tetragonal Y2SiMoO8 in I-4 by DFT-r2SCAN -> cell volume V (24 atoms) 278.6 Å³, volume per atom 11.61 Å³
monoclinic ordered Mg0.5Zn0.5Cl2 in C2/m by PET-OMat-S+D3(BJ) (machine-learned potential) -> cell volume V 518.1 Å³, number of atoms in the cell 24
cubic Ge7C in P-43m by DFT-PBEsol -> cell volume V 158.7 Å³, number of atoms in the cell 8
tetragonal Be2RuPt in P4/mmm by DFT-PBE -> cell volume V (Z = 1) 44.40 Å³, volume per atom 11.10 Å³
tetragonal GeIn2S4 in I-4m2 by PET-OMAD-S (machine-learned potential) -> cell volume V 295.2 Å³, number of atoms in the cell 14, volume per atom 21.09 Å³
B2 TiCo by DFT (LDA) (remark: doubtful) -> cell volume V 24.43 Å³, number of atoms in the cell 2
scheelite-type calcium tungsten oxide by DFT-r2SCAN -> cell volume V 311.5 Å³, number of formula units Z 4
tetragonal Ag7CuMg16Al8Te32 in I-42m by HSEsol -> cell volume V (Z = 2) 4000 Å³
tetragonal LaAgZnGa2 in I-4m2 by PET-OMat-S (machine-learned potential) -> cell volume V 208.1 Å³, number of formula units Z 2, volume per atom 20.81 Å³
NaBaVF6 in P312 by DFT-PBEsol -> cell volume V 147.4 Å³, number of formula units Z 1
Zr2CN in R-3m by MS2 -> cell volume V (hexagonal axes) 149.7 Å³, number of formula units Z 3
monoclinic NaLiPuCl5 in C2/c by r2SCAN+U -> cell volume V 895.7 Å³, number of formula units Z 4
cubic CoZnSb in F-43m by MACE-MPA-0 (machine-learned potential) -> cell volume V (12 atoms) 205.4 Å³
orthorhombic Ca3Zn11 in Immm by vdW-DF-cx -> cell volume V (28 atoms) 499.6 Å³, volume per atom 17.84 Å³
orthorhombic HfVGa4 in Pmmm by PET-OMat-S (machine-learned potential) -> cell volume V 99.52 Å³, number of formula units Z 1
TiAu2 in I4/mmm by DFT-PBE -> cell volume V (Z = 2) 103.3 Å³
beta-HfMo2O8 in C2/c by r2SCAN+rVV10 -> cell volume V 560.1 Å³, number of formula units Z 4
orthorhombic CaDyTaWN4 in Pmma by DFT-r2SCAN -> cell volume V (Z = 2) 185.9 Å³
trigonal ordered GaP0.5As0.5 in P3m1 by DFT-PBE -> cell volume V 88.93 Å³, number of atoms in the cell 4
trigonal MgZn2SSe2 in P-3m1 by DFT-PBE -> cell volume V 113.6 Å³, number of formula units Z 1
triclinic C3NH5Br in P-1 by HSE06+D3 -> cell volume V (Z = 2) 216.1 Å³, volume per atom 10.80 Å³
tetragonal Ba2NiO4 in I4/mmm by DFT-r2SCAN -> cell volume V (Z = 2) 203.7 Å³, volume per atom 14.55 Å³
Pd8Zn in I4/mmm by GFN1-xTB (tight binding) -> cell volume V 283.0 Å³, number of atoms in the cell 18, volume per atom 15.72 Å³
tetragonal SrPtTe in I4_1md by r2SCAN+SOC -> cell volume V 322.4 Å³, number of atoms in the cell 12, volume per atom 26.87 Å³
cubic Ca3SnTe4 in Pm-3m by DFT-r2SCAN -> cell volume V 259.8 Å³, number of formula units Z 1
monoclinic TlLuGeSe3 in P2_1/m by r2SCAN+rVV10 -> cell volume V 334.7 Å³, number of atoms in the cell 12
triclinic C13H8Co2MoO7 in P-1 by r2SCAN+rVV10 -> cell volume V (62 atoms) 667.1 Å³
Sn3As2Se6 in P-31m by DFT-PBEsol -> cell volume V 288.2 Å³, number of formula units Z 1, volume per atom 26.20 Å³
rhombohedral ThOHBr in R-3m by rVV10 -> cell volume V (hexagonal axes, 24 atoms) 439.4 Å³, volume per atom 18.31 Å³
orthorhombic ordered TaSi0.5Ge0.5 in Immm by DFT-r2SCAN -> cell volume V (8 atoms) 129.3 Å³
tetragonal TaNiPd2 in I4/mmm by DFT (LDA) -> cell volume V 109.2 Å³, number of formula units Z 2, volume per atom 13.65 Å³
cubic Nb2VRe in Fm-3m by DFT-r2SCAN -> cell volume V (16 atoms) 255.4 Å³, volume per atom 15.96 Å³